First-principles data

Within HSE, interstitial N complexed with substitutional Te in diamond cubic Si is found to have a pairing energy for (Te_Si-Nᵢ)⁺¹ from Te_Si⁺¹ + Nᵢ⁰ (positive if bound) of 1.68 eV. Within r²SCAN, MgNiRh2B in P4/mmm is found to have a N(E_F) of 0.41 per eV per atom. LiTaTeO₆ in R3, rhombohedral was studied in r²SCAN shifted to the HSE06 gap, where its RI at 589 nm (polarization ⊥ c) equals 2.05 and its index of refraction for c-polarized light (589 nm) equals 2.07. Within r²SCAN, Y₆C₂NTe₃ in C2/m, monoclinic is found to have a spectral width of the hyperbolic regime of 0.30 eV and a mean imaginary part of the interband dielectric function from 800 to 2500 nm of 0.66. AsS₂ in C2, monoclinic was studied in HSE, where its calculated minimum vertical gap between the valence and conduction bands equals 2.99 eV and its calculated band gap with SOC equals 2.66 eV. Fe₂TiSn in P4/mmm, tetragonal was studied in r²SCAN + spin-orbit coupling, where its orbital contribution to the Sn magnetic moment with spins oriented along the c axis equals 0.003 μ_B. Within r²SCAN+rVV10, single-layer PdSe₂ contacted by RuAl(110) (remark: the sheet didn't stay whole) is found to have a W_ad (unrelaxed) of 4.39 J/m^2, an out-of-plane spacing between the 2D layer and the electrode of 2.11 Å, a work function Φ of the contact of 4.84 eV and a ΔE_vac on adding the sheet of 0.322 eV. Sc₂Mo₄Al₃C₃ in Cmcm, orthorhombic was studied in r²SCAN, where its principal component of the electric field gradient at the scandium site equals -1.41 ×10²¹ V/m², its asymmetry parameter of the electric field gradient at Sc equals 0.98, its magnitude of e²qQ/h at the Sc site equals 7.49 MHz, its highest ν_NQR(Sc) equals 1.44 MHz, its principal component of the electric field gradient at the molybdenum site equals 2.31 ×10²¹ V/m² and its asymmetry parameter of the electric field gradient at Mo equals 0.87. Within r²SCAN+rVV10, amorphous Sb53Te26Se21 (remark: a learned potential made the glass) is found to have an average BEC of Sb of 2.07 e, an average BEC of Se of -2.61 e and an average BEC of Te of -2.08 e. Fe₂CoP in I4̄, tetragonal was studied in r²SCAN, where its magnetisation μ_0M equals 1.58 T and its spin polarisation at the Fermi level equals -60 %. Within r²SCAN, Nb₃N in P2₁/m, monoclinic is found to have a ΔH_f of -0.7 eV per atom. Within r²SCAN, MgMn₂C in P6₃/mmc, hexagonal is found to have an ε′(633 nm) of -0.52 and an imaginary part of the dielectric function at 633 nm of 18.